PtPdSb6 (C2/m) was studied in r2SCAN+rVV10, where its energy above hull equals 68 meV/atom, its cohesive energy equals 3.68 eV/atom, its states at Fermi level equals 0.59 per eV per atom, its unenhanced Sommerfeld coefficient equals 11.12 mJ/(mol K²), its density equals 8.09 g/cm³ and its formation energy with spin-orbit coupling equals -0.253 eV/atom.